Computed values

At the r2SCAN level, orthorhombic Ca₃Au (Pnma) shows a cell volume V (Z = 4) of 529.4 Å³.
According to PBEsol, monoclinic Hg₃Cu₇ (C2/m) has a unit cell volume of 282.1 Å³, a number of formula units Z of 2 and a volume per atom of 14.11 Å³.
According to HSEsol+SOC, hexagonal Ti₂RhCuAl₂ (P-6m2) has a unit cell volume (6 atoms) of 85.32 Å³.
At the LDA level, tetragonal VTiC₂ (P4/mmm) shows a unit-cell volume (Z = 1) of 36.40 Å³.